Formula	Symmetry	Method	Result
YNbO4	P21	PBE	unit-cell volume 147.0 Å³; number of formula units Z 2; volume per atom 12.25 Å³
rhombohedral B4C	R-3m	LDA	unit-cell volume (hexagonal axes, Z = 9) 321.6 Å³
BaCdSnO4	Pmc2_1	r²SCAN	unit-cell volume (Z = 2) 215.5 Å³; volume per atom 15.39 Å³
Mg2SnSiAs4	I-4	rev-vdW-DF2	unit-cell volume 423.2 Å³; number of formula units Z 2
AgBiSCl2	Cmcm	HSEsol	unit-cell volume (20 atoms) 470.2 Å³
Cu2PtWO6	R-3	PET-OMat-S (machine-learned potential)	unit-cell volume (hexagonal axes, 30 atoms) 329.1 Å³
CdSnCl4	C2/m	LDA	unit-cell volume (12 atoms) 302.4 Å³; volume per atom 25.20 Å³
Ag2Pt	P-3m1	PBEsol	unit-cell volume 47.52 Å³; number of atoms in the cell 3
Li3Ca2NbP4	P-3m1	r²SCAN	unit-cell volume (Z = 2) 408.6 Å³
Y4AgAl3	I4/mmm	PET-OMat-S (machine-learned potential)	unit-cell volume 381.1 Å³; number of formula units Z 2
HfZrSe3Te	P3m1	r2SCAN+rVV10	unit-cell volume 160.6 Å³; number of formula units Z 1
BaAl4O7	Pnma	r2SCAN+rVV10	unit-cell volume 631.2 Å³; number of formula units Z 4; volume per atom 13.15 Å³